Simulation summary

## W2Nb (P-3m1)
r2SCAN meta-GGA results
energy above the hull (EAH): 4 meV atom⁻¹
cohesive energy: 7.51 eV per atom
electronic density of states at the Fermi level N(E_F): 0.41 per eV per atom
unenhanced Sommerfeld coefficient γ: 2.91 mJ/(mol K²)
mass density: 15.49 g/cm^3
SOC-corrected formation energy: -0.046 eV per atom

## Hg4Mg2CeLa (R-3m)
r2SCAN meta-GGA results
energy above the hull (EAH): 0.0 meV atom⁻¹
cohesive energy: 2.17 eV per atom
electronic density of states at the Fermi level N(E_F): 0.48 per eV per atom
unenhanced Sommerfeld coefficient γ: 9.04 mJ/(mol K²)
mass density: 9.42 g/cm^3
SOC-corrected formation energy: -0.576 eV per atom